[r2SCAN] Mg2PN3 in Cmc2_1: C11 = 315 GPa, C12 = 111 GPa, C13 = 102 GPa, C22 = 294 GPa, C23 = 117 GPa, C33 = 211 GPa
[r2SCAN+U] Fe3Cr2TiP6O24 in P1: C11 = 198 GPa, C12 = 124 GPa, C13 = 92.7 GPa, C22 = 198 GPa, C23 = 111 GPa, C33 = 211 GPa